DFT results

r²SCAN predicts that BaMg2Zn2 (C2/m) has an elastic constant (C44) of 29.3 GPa, an elastic constant (C55) of 16.0 GPa, an elastic constant (C66) of 12.0 GPa, an elastic constant (C15) of -2.7 GPa, an elastic constant (C25) of 1.9 GPa and an elastic constant (C35) of -7.1 GPa. RPA@r²SCAN predicts that KLiMg3O4 (Cm) has a formation energy of -2.5 eV per atom. r²SCAN with HSE06 band edges gives antisite Ge on the Zn sublattice (Ge_Zn) in stannite Cu2ZnGeSe4 (remark: further charges may be stable) a zero phonon line (hole capture at charge 0) of 0.43 eV, a relaxation energy (hole capture at charge 0) of 0.19 eV, a mean phonon energy (hole capture at charge 0) of 20 meV, a lower bound on the Huang Rhys factor (hole capture at charge 0) of 9.4, a classical barrier to nonradiative capture (hole capture at charge 0) of 0.08 eV and an emission peak if radiative (hole capture at charge 0) of 0.24 eV. HSE06 gives C12H28N6NiO6 (P-1) a theoretical least direct gap of 3.76 eV.